First-principles data

Li3Tl3CdBr8 (R-3m) by r2SCAN+rVV10 -> distance to the next valence band 0.51 eV
orthorhombic K₅VO₄F₂ (Amm2, no. 38) by DFT (r2SCAN) -> distance to the next valence band 0.00 eV
rhombohedral Na₂PtBr₆ (R3̄, no. 148) by r2SCAN+rVV10 -> distance to the next valence band 0.02 eV
monoclinic Rb₂PbSn₂Se₄ (C2/m, no. 12) by r2SCAN+rVV10 -> distance to the next valence band 0.85 eV